First-principles data

| Compound | Space group | System | Functional | Remark | Result |
|---|---|---|---|---|---|
| TaIrCoAl | R3m | neutral Ir vacancy, periodic cell with 32 atoms | rev-vdW-DF2 | doubtful | total spin moment per cell 0.333 μB; largest on-site spin moment 1.169 μB |
| Ag2SiAs2 | I-42d | - | DFT-r2SCAN | - | mean Bader effective charge QB of Ag 0.17 e; mean Bader effective charge QB of Si 1.38 e; mean Bader effective charge QB of As -0.86 e |